Q: What does r2SCAN50 give for As₇GaIn₆ (R3m)?
A: The unit cell volume (hexagonal axes, 42 atoms) is 1119 Å³.

Task: estimate the DFT-r2SCAN result for InGa2P2Bi (Cm).
Answer: unit cell volume (Z = 2) 305.1 Å³ and volume per atom 25.42 Å³

Task: estimate the DFT-r2SCAN result for Ag₂Au₂BaMg₆ (Amm2).
Answer: volume of the conventional unit cell (Z = 2) 486.4 Å³ and volume per atom 22.11 Å³

Q: What does DFT-r2SCAN give for AlB₄Ti (Immm)?
A: The unit cell volume is 101.9 Å³ and the number of atoms in the cell is 12.